Simulation summary

With r2SCAN+rVV10, we obtain for La5SbS4 (I4/mmm, #139) a mean imaginary dielectric constant ε₂ due to interband transitions at wavelengths of 800 to 2500 nm of 6.8.
Calculations on ditungsten carbide (Pnnm, #58) with r2SCAN meta-GGA yield a mean imaginary dielectric constant ε₂ due to interband transitions at wavelengths of 800 to 2500 nm of 42.